Simulation summary

Formula & Symmetry & Method & Remark & Maximum atomic magnetic moment μ$_{max}$ [Bohr magnetons] & Spontaneous magnetization [T] \\
\hline
FePdF6 & R-3 & DFT (r2SCAN) & the magnetic order is undecided & 3.87 & 0.00 \\
KCuCo$_3$O$_8$ (potassium copper cobalt oxide) & C2/m, #12 & r2SCAN+U & the magnetic order is undecided & 0.98 & 0.07 \\